{"compound": "Ge4TeSe3", "space_group": "R3m", "method": "HSE06 with spin-orbit coupling", "CBM spin splitting (HSE06) [meV]": 5, "bandgap calculated using HSE06 with SOC [eV]": 0.23, "proportion of spin along one axis at the top of the valence band (HSE06 functional) [%]": 50, "HSE06 spin splitting at the valence band maximum [meV]": 221, "HSE06 linear spin-splitting constant α_VBM [eV Å]": 1.78, "coefficient of the k-linear term in the conduction-band-edge spin splitting calculated with HSE06 [eV Å]": 0.26}
{"compound": "PoCO3", "space_group": "R3m", "method": "HSE06 with spin-orbit coupling", "CBM spin splitting (HSE06) [meV]": 172, "bandgap calculated using HSE06 with SOC [eV]": 2.33, "HSE06 spin splitting at the valence band maximum [meV]": 0.000, "HSE06 linear spin-splitting constant α_VBM [eV Å]": 0.01, "difference between the minimum direct gap and the fundamental gap (HSE06+SOC) [eV]": 0.86, "HSE06 VBM valley splitting [meV]": 0.000}